First-principles data

InAs0.625Sb0.375/InP0.375Sb0.625 on InAs0.625Sb0.375(001)
functional: HSE06 + spin-orbit coupling
remark: a layer has next to no gap
valence-band offset (InAs0.625Sb0.375 minus InP0.375Sb0.625): -0.067 eV

AgInGa2 (C2/m)
functional: r2SCAN
density of states at the Fermi energy: 0.32 per eV per atom

La3Pd4Si4 (Immm)
functional: r2SCAN
elastic modulus c11: 135 GPa
elastic modulus c12: 76.0 GPa
elastic modulus c13: 89.9 GPa
elastic modulus c22: 168 GPa
elastic modulus c23: 91.1 GPa
elastic modulus c33: 180 GPa

Ta3Nb5 (110) surface (P4/mmm), outermost layer Ta3Nb5, subsurface Ta3Nb5
functional: r2SCAN
γ_surf: 2.33 J m-2

CdGaAlSSe3 (P1), -1% biaxial strain in the (001) plane
functional: HSE12
computed band-gap energy: 3.33 eV

Ga5N2As3 (R3m)
functional: r2SCAN
atomic volume: 18.0 Å^3/atom

YbAgSe2 (P212121)
functional: r2SCAN+rVV10
modulus of the Yb atomic spin moment with SO coupling: 0.49 μ_B

amorphous SrTiO3, As on Ti's site, mean over sites, Fermi level at the valence band's top, against black As and ω-Ti
functional: r2SCAN
remark: the same calculation in HSE06 failed its lab check; a learned potential made the glass
defect formation enthalpy in charge state +1: 4.09 eV
defect formation enthalpy in charge state 0: 7.00 eV
defect formation enthalpy in charge state -1: 8.47 eV